formula; method; calculated least direct gap [eV]; calculated band gap with spin-orbit coupling [eV]; calculated least direct gap with spin-orbit coupling [eV]; experimental value
InAs (indium arsenide); HSE06; 0.43; 0.30; 0.30; band gap 0.36 eV (cubic, 300 K), band gap 0.35 eV (bulk)